Ca$_{2}$ZnSn$_{3}$ in No. 194 | r2SCAN | localized surface plasmon resonance quality factor −ε$_{1}$/ε$_{2}$ at 250 nm: 0.40 | optical reflectivity at a wavelength of 250 nm: 47 % | visible light transmittance of a film 10 nm thick: 13 %